First-principles data

r²SCAN predicts that Zr₅Sn₃O (zirconium tin oxide) (space group P6₃/mcm) has a nearest neighbours (Zr–O) of 2.42 Å, a nearest neighbours (Zr–Zr) of 2.88 Å and a nearest neighbours (Zr–Sn) of 2.95 Å.
r²SCAN+rVV10 predicts that Fr₃InS₃ (francium indium sulfide) (space group C2/m) has a nearest neighbours (In–S) of 2.43 Å and a nearest neighbours (Fr–S) of 3.44 Å.